Calculated properties

crystal	symmetry	case	theory	remark	result
Al1 C2 In1 Mn4	P-6m2	-	DFT-r2SCAN	-	incompressibility 144 GPa
Pt5Au	P4/mmm	+1.2% biaxial strain in the (001) plane	DFT-PBEsol	-	lowest zone-center optical phonon frequency (negative if imaginary) 49.81 cm-1
Bi1 Cr1 Nb1 O6	Cmm2	at a temperature of 600 K	r²SCAN+U	-	3rd-order/2nd-order force ratio in percent for thermal displacements with classical statistics 20; percent 4-phonon contribution to τ⁻¹ of heat-carrying phonons 19; percentage contribution of tunneling to thermal conductivity 33
Mn2 Pd1 Rh1	Cmmm	-	DFT-r2SCAN	-	second-order elastic constant C11 243 GPa; second-order elastic constant C12 145 GPa; second-order elastic constant C13 62.7 GPa; second-order elastic constant C22 216 GPa; second-order elastic constant C23 144 GPa; second-order elastic constant C33 247 GPa
In5 Sb1	P-62m	-	DFT-r2SCAN	-	unscreened plasma energy of the conduction electrons 8.14 eV; ħω of the lowest plasmon 11.62 eV; −ε_1/ε_2 at 633 nm 2.0; solar absorptivity of the opaque material 12 %; visible light transmittance of a 10 nm film 13 %; width of the energy range where the principal components of Re ε differ in sign 0.00 eV
B1 H1 O4 Zn2	P21	holes	HSE06+SOC	-	(S²σ/τ)_max at room temperature 24 ×10¹⁰ W/(m K² s); (S²σ/τ)_max at T = 600 K 36 ×10¹⁰ W/(m K² s); (S²σ/τ)_max at T = 900 K 38 ×10¹⁰ W/(m K² s)
Ga2 Pt8 Sb1	C2/m	-	DFT-r2SCAN	-	theoretical bandgap energy 0.0 eV
KCuZrF7	Cmcm	-	DFT-r2SCAN	-	second-order elastic constant C11 76.3 GPa; second-order elastic constant C12 23.8 GPa; second-order elastic constant C13 28.6 GPa; second-order elastic constant C22 168 GPa; second-order elastic constant C23 41.0 GPa; second-order elastic constant C33 127 GPa
RbBaUS4	I4mm	-	r²SCAN+rVV10	-	U–S nearest-neighbor distance 2.53 Å; Ba–S nearest-neighbor distance 3.13 Å; Rb–S nearest-neighbor distance 3.17 Å
a-HfSiON (19.7 at.% Hf, 14.9 at.% Si, 57.5 at.% O and 7.8 at.% N)	-	-	r²SCAN+rVV10	a learned potential made the glass	specific heat capacity in the harmonic approximation at 100 K 0.135 kJ/(kg K); specific heat capacity in the harmonic approximation at 150 K 0.203 kJ/(kg K); specific heat capacity in the harmonic approximation at 200 K 0.260 kJ/(kg K); specific heat capacity in the harmonic approximation at 250 K 0.305 kJ/(kg K); specific heat capacity in the harmonic approximation at room temperature 0.341 kJ/(kg K); specific heat capacity in the harmonic approximation at 400 K 0.391 kJ/(kg K)
GaSb(001) covered by VP	-	-	DFT-r2SCAN	-	interfacial energy 1.71 J/m²
F2 O6 P2 Zr1	P-3m1	-	r²SCAN+rVV10 shifted to the HSE06 gap	-	photon energy at which the direct absorption coefficient reaches 1 μm⁻¹ 6.59 eV; theoretical excess of the optical onset over the energy gap 0.59 eV; photon energy at which the direct absorption coefficient reaches 10 μm⁻¹ 6.88 eV; optical absorption coefficient for vertical transitions at a wavelength of 589 nm 0.00 per μm; limiting efficiency of a 0.5-micrometre-thick solar cell based on the direct absorption spectrum 0.0 %
MoCrNiRu	Pmmm	-	DFT-r2SCAN	-	V_zz(Mo) -1.07 ×10²¹ V/m²; η of the EFG at Mo 0.82; abs(C_Q) for Mo 0.570 MHz; Mo NQR frequency ν_NQR (highest line) 0.155 MHz; V_zz(Cr) 1.15 ×10²¹ V/m²; η of the EFG at Cr 0.55
anorthite (CAS2)	P-1	boron substituting for silicon, crystallographic site 2i, (x, y, z) = (0.4, 0.76, 0.45)	r²SCAN with HSE06 band edges	further charges may be stable	acceptor level (1-/0) above E_v 2.12 eV; acceptor level (1-/0) below E_c 4.61 eV
CoPb–a-Al2O3 interface	-	-	DFT-r2SCAN	a learned potential made the glass; this method failed a lab check: effective work function on HfO₂	effective metal work function 4.18 eV
Ga1 Li1 Rh1 V1	F-43m	-	DFT-r2SCAN	-	theoretical direct band gap 0.77 eV
H4 Li2 Mg1	Pbam	-	DFT-r2SCAN	-	electron effective mass along c 0.35 mₑ; m_e* along a 0.54 mₑ; effective electron mass in the b direction 0.63 mₑ
B6 O12 W1	R-3	-	Slack's formula on r²SCAN's elastic constants	-	lattice thermal conductivity at room temperature from the Slack model 1.8 W/m-K
Ga1 Sc3 Zn2	P-3m1	neutral antisite zinc on the gallium sublattice, 36-atom supercell, elemental reference states	DFT-r2SCAN	-	defect formation energy 0.6 eV
Al1 Cr1 Fe2	P4/mmm	-	DFT-r2SCAN	-	V_zz(Al) -1.08 ×10²¹ V/m²; η of the EFG at Al 0.00; abs(C_Q) for Al 3.85 MHz; Al NQR frequency ν_NQR (highest line) 1.15 MHz
Na1 O6 Pt1 Te1	P-31c	-	DFT-r2SCAN	-	net magnetic moment μ 0.1 μB/atom
(10-11)-oriented Au1 Ca1 P1 surface	P63/mmc	-	DFT-r2SCAN	-	specific surface energy 0.9 J/m²
N2 Ta1 Ti2	Cmc21	-	DFT-r2SCAN	-	net magnetic moment μ 0.0 μB/atom
Bi1 N1 Sr2 Zn1	P21/m	-	DFT-HSE06	-	theoretical bandgap energy 0.7 eV
Ga4 N4 O1 Zn1	R3m	temperature: 300, grain: 20	Boltzmann equation in r²SCAN	-	average lattice thermal conductivity at room temperature from the Boltzmann transport equation with r2SCAN 64.93 W/m-K; smallest principal value of the lattice thermal conductivity tensor at room temperature from the Boltzmann transport equation with r²SCAN 46.76 W/m-K; max-to-min anisotropy ratio of the phonon thermal conductivity at room temperature from r²SCAN BTE calculations 1.58; mean fractional phonon linewidth at room temperature from r²SCAN Boltzmann transport calculations 0.50 %; fraction of the phonon thermal conductivity carried by interband tunneling at room temperature (r2SCAN BTE) 0.00 %; lattice contribution to the thermal conductivity κ_lat (300 K, 20 nm grains, r2SCAN) 11.9 W/m-K
In1 Pu2 Rh2	P4/mbm	+3% [110]/[001] shear strain	DFT-PBEsol	-	mean distance to the closest neighbouring atom 2.768 Å; smallest first-neighbour distance of plutonium 2.726 Å; d_max from Pu to its first coordination shell 2.957 Å
magnesium selenite (MgSeO3)	Pnma	electrons	HSE06+SOC	-	thermopower S with 1e+18 carriers/cm³ at room temperature -629 μV/K; thermopower S with 1e+19 carriers/cm³ at room temperature -431 μV/K; thermopower S with 1e+20 carriers/cm³ at room temperature -236 μV/K; thermopower S with 1e+21 carriers/cm³ at room temperature -74 μV/K
Co2 O14 P4 Si1	C2/c	-	r²SCAN+U	-	second-order elastic constant C44 39.3 GPa; second-order elastic constant C55 59.8 GPa; second-order elastic constant C66 53.9 GPa; second-order elastic constant C15 -23.5 GPa; second-order elastic constant C25 -9.8 GPa; second-order elastic constant C35 -10.3 GPa
sodium triniobate (NaNb3O8)	C2/c	-	DFT-r2SCAN	without LO-TO splitting	highest Γ-point phonon frequency 897 cm-1
C6H18AsO6P3S6	P-1	-	r²SCAN+rVV10	-	C–H nearest-neighbor distance 1.09 Å; C–O nearest-neighbor distance 1.44 Å; P–O nearest-neighbor distance 1.58 Å; P–S nearest-neighbor distance 1.95 Å; As–S nearest-neighbor distance 2.35 Å
Pd(111) on molybdenum disilicide-structured WSi2(110)	-	-	r²SCAN+rVV10	this method failed its lab check	ideal work of separation (W_sep) 4.67 J/m²; W_ad (capped at 2γ_metal) 3.78 J/m²; Young contact angle θ_Y 0 deg
cubic TiN(100) on a cubic PbS(100) substrate	-	-	r²SCAN+rVV10	this method failed a lab check: work of separation	separation work 0.923 J/m²